Pb4ZrTi3O12 (space group I4mm), Ti vacancy, site 2a at 0 0 0.77, in the growth that favours it most by r2SCAN with HSE06 band edges => E<sub>form</sub> (E<sub>F</sub> at midgap) 0.43 eV
Ho<sub>2</sub>Si<sub>4</sub>CN<sub>6</sub> (space group P2<sub>1</sub>/c), nitrogen-on-silicon antisite (N<sub>Si</sub>), Wyckoff site 4e at 0.5, 0.52, 0.25, growth conditions giving the lowest defect formation energy by r2SCAN with HSE06 band edges (remark: further charges may be stable) => E<sub>form</sub> (E<sub>F</sub> at midgap) 8.53 eV
delafossite AgInO<sub>2</sub> (space group R-3m), oxygen interstitial (O<sub>i</sub>), in equilibrium with the host's decomposition products by r2SCAN with HSE06 band edges (remark: further charges may be stable) => E<sub>form</sub> (E<sub>F</sub> at midgap) 1.82 eV
BaLu<sub>2</sub>O<sub>4</sub> (space group Pnma), zirconium-for-lutetium substitution (Zr<sub>Lu</sub>), Wyckoff position 4c at (0.08, 0.25, 0.89), growth conditions giving the defect its lowest formation energy by r2SCAN with HSE06 band edges (remark: further charges may be stable) => E<sub>form</sub> (E<sub>F</sub> at midgap) -1.05 eV
CuZn<sub>2</sub>AlS<sub>4</sub> (space group I-42m), copper-on-zinc antisite (Cu<sub>Zn</sub>), at the chemical potential limit most favorable to the defect by r2SCAN with HSE06 band edges (remark: further charges may be stable) => E<sub>form</sub> (E<sub>F</sub> at midgap) -0.26 eV
BaGe4O9 (space group P321), interstitial Ge, in the growth that favours it most by r2SCAN with HSE06 band edges (remark: further charges may be stable; The perfect crystal gains by a distortion that a defect or a carrier set off in another calculation, so it is probably unstable at 0 K, and these numbers are for the undistorted form) => E<sub>form</sub> (E<sub>F</sub> at midgap) 0.91 eV
Sc<sub>3</sub>In<sub>3</sub>ZrSe<sub>8</sub> (space group R-3m), vacancy on the indium sublattice (V<sub>In</sub>), at the chemical potential limit most favorable to the defect by r2SCAN+rVV10 with HSE06 band edges (remark: Its formation energy is below zero at every Fermi level, so either the crystal takes up this defect in bulk, or a competing phase that would limit it isn't listed) => E<sub>form</sub> (E<sub>F</sub> at midgap) -0.27 eV
ZnInPS (space group R3m), P vacancy, in the growth that favours it most by r2SCAN with HSE06 band edges (remark: further charges may be stable) => E<sub>form</sub> (E<sub>F</sub> at midgap) 1.56 eV
monoclinic As2Se3 (space group P21/c), As vacancy, site 4e at 0.11 0.18 0.49, in the growth that favours it most by r2SCAN+rVV10 with HSE06 band edges (remark: further charges may be stable) => E<sub>form</sub> (E<sub>F</sub> at midgap) 0.88 eV
MgSiAsP (space group Cc), interstitial hydrogen atom (H<sub>i</sub>), at the chemical potential limit most favorable to the defect by r2SCAN with HSE06 band edges => E<sub>form</sub> (E<sub>F</sub> at midgap) 1.47 eV
CaO, vacancy on the oxygen sublattice (V<sub>O</sub>), at the chemical potential limit most favorable to the defect by r2SCAN with HSE06 band edges (remark: further charges may be stable) => E<sub>form</sub> (E<sub>F</sub> at midgap) -0.35 eV
CeSiO<sub>4</sub> (space group I4<sub>1</sub>/amd), chlorine-for-oxygen substitution (Cl<sub>O</sub>), at the chemical potential limit most favorable to the defect by r2SCAN with HSE06 band edges (remark: further charges may be stable) => E<sub>form</sub> (E<sub>F</sub> at midgap) 1.14 eV
HgCd3S4 (space group P-43m), Cr on Cd's site, in the growth that favours it most by r2SCAN+rVV10 with HSE06 band edges => E<sub>form</sub> (E<sub>F</sub> at midgap) 1.29 eV
ordered Sn<sub>0.5</sub>Ge<sub>0.5</sub>Te (space group Pnma), vacancy on the tellurium sublattice (V<sub>Te</sub>), Wyckoff position 4c at (0.39, 0.25, 0.66), growth conditions giving the defect its lowest formation energy by r2SCAN+rVV10 with HSE06 band edges (remark: further charges may be stable) => E<sub>form</sub> (E<sub>F</sub> at midgap) 1.66 eV
Ag<sub>3</sub>Sn<sub>2</sub>Si<sub>3</sub>P<sub>6</sub> (space group I-43m), vacancy on the tin sublattice (V<sub>Sn</sub>), at the chemical potential limit most favorable to the defect by r2SCAN with HSE06 band edges (remark: further charges may be stable) => E<sub>form</sub> (E<sub>F</sub> at midgap) 0.18 eV
HgBeS<sub>2</sub> (space group Pna2<sub>1</sub>), vacancy on the beryllium sublattice (V<sub>Be</sub>), at the chemical potential limit most favorable to the defect by r2SCAN with HSE06 band edges (remark: further charges may be stable) => E<sub>form</sub> (E<sub>F</sub> at midgap) 1.25 eV
Sr<sub>2</sub>In<sub>2</sub>O<sub>5</sub> (space group C2/m), nitrogen-for-oxygen substitution (N<sub>O</sub>), most favourable growth environment for this defect, position 4i, (x, y, z) = (0.35, 0, 0.08) by r2SCAN with HSE06 band edges => E<sub>form</sub> (E<sub>F</sub> at midgap) 2.63 eV
monoclinic GaAlO3 (space group C2/m), Ga vacancy, in the growth that favours it most by r2SCAN with HSE06 band edges => E<sub>form</sub> (E<sub>F</sub> at midgap) 3.56 eV
baddeleyite TiO<sub>2</sub>, erbium-for-titanium substitution (Er<sub>Ti</sub>), at the chemical potential limit most favorable to the defect by r2SCAN with HSE06 band edges => E<sub>form</sub> (E<sub>F</sub> at midgap) 1.54 eV
TiGeO<sub>4</sub> (space group P2<sub>1</sub>/c), interstitial hydrogen atom (H<sub>i</sub>), at the chemical potential limit most favorable to the defect by r2SCAN with HSE06 band edges (remark: further charges may be stable) => E<sub>form</sub> (E<sub>F</sub> at midgap) -0.17 eV
skippenite (Bi2TeSe2) (space group R-3m), Se on Te's site, in the growth that favours it most by r2SCAN+rVV10 with HSE06 band edges (remark: Its formation energy is below zero at every Fermi level, so either the crystal takes up this defect in bulk, or a competing phase that would limit it isn't listed) => E<sub>form</sub> (E<sub>F</sub> at midgap) -0.12 eV
Mg<sub>2</sub>GeO<sub>4</sub> (space group Imma), aluminum-for-magnesium substitution (Al<sub>Mg</sub>), Wyckoff position 4c at (0.25, 0.25, 0.25), growth conditions giving the defect its lowest formation energy by r2SCAN with HSE06 band edges (remark: further charges may be stable) => E<sub>form</sub> (E<sub>F</sub> at midgap) -1.01 eV
Mg<sub>5</sub>ZnO<sub>6</sub> (space group C2/m), dysprosium-for-zinc substitution (Dy<sub>Zn</sub>), at the chemical potential limit most favorable to the defect by r2SCAN with HSE06 band edges => E<sub>form</sub> (E<sub>F</sub> at midgap) 1.22 eV
Cs2TeI6 (space group Fm-3m), Tb on Te's site, in equilibrium with the phases into which the crystal would decompose by r2SCAN+rVV10 with HSE06 band edges (remark: further charges may be stable) => E<sub>form</sub> (E<sub>F</sub> at midgap) 0.59 eV